[r2SCAN+SOC] Hf2N4SrZn in Cmcm, #63 (remark: The undoped crystal's own electrons and holes change the coefficient by 10 μV/K or more up to 10¹⁸ per cm³ at 900 K, and the second set's often at heavier doping and lower temperature too. Those values hang on the gap, and on giving electrons and holes the same relaxation time. r2SCAN usually makes a gap too narrow. HSE06 gives these bands a gap of 1.57 eV): σ_aa/τ at zero doping and T = 600 K = 0.00065 ×10¹⁸ per Ω m s, σ_aa/τ at zero doping and T = 900 K = 0.034 ×10¹⁸ per Ω m s, b-axis electrical conductivity per relaxation time σ/τ of the undoped material at 600 K = 0.00021 ×10¹⁸ per Ω m s, b-axis electrical conductivity per relaxation time σ/τ of the undoped material at 900 K = 0.011 ×10¹⁸ per Ω m s, undoped electrical conductivity over relaxation time along the c axis at 600 K = 0.00022 ×10¹⁸ per Ω m s, undoped electrical conductivity over relaxation time along the c axis at 900 K = 0.011 ×10¹⁸ per Ω m s